First-principles data

SnMoS4 (space group No. 10)
functional: r²SCAN+rVV10
unit-cell volume: 125.3 Å³
number of atoms in the cell: 6

NaPb2MnF11 (space group C2/m)
functional: r²SCAN+U
volume of the conventional unit cell (30 atoms): 457.2 Å³

HgIn2S4 (space group R-3m)
functional: HSE06+D3
cell volume (hexagonal axes, 21 atoms): 504.4 Å³

calcite-type manganous carbonate
functional: PET-OMATPES (a learned potential that was trained on r²SCAN), at its own relaxed structure and not DFT's
unit cell volume (hexagonal axes, Z = 6): 306.6 Å³

lithium manganese(II) phosphate (space group No. 112)
functional: DFT-PBEsol
volume of the unit cell (14 atoms): 174.7 Å³

PtAu2Cu4 (space group No. 65)
functional: EAM (force field)
remark: doubtful: it relaxed to a cell whose proportions differ from the given one's by over 8%
unit cell volume (14 atoms): 192.2 Å³

MoPt2 (space group No. 71)
functional: DFT-r2SCAN
volume of the unit cell (6 atoms): 90.66 Å³

Cs4CuO2 (space group No. 12)
functional: r²SCAN+rVV10
volume of the conventional unit cell (Z = 2): 583.2 Å³

PdAg7 (space group No. 225)
functional: SG4
volume of the conventional unit cell: 522.3 Å³
number of atoms in the cell: 32
volume per atom: 16.32 Å³

CuC2N2S2 (space group No. 2)
functional: rVV10
remark: not the ground state
unit cell volume (Z = 1): 120.9 Å³

Ti2Mo2CN (space group I-4m2)
functional: DFT-PBEsol
volume of the conventional unit cell (Z = 2): 148.3 Å³

Te11Se (space group No. 5)
functional: r²SCAN+D3(BJ)-ATM
cell volume: 819.6 Å³
number of formula units Z: 2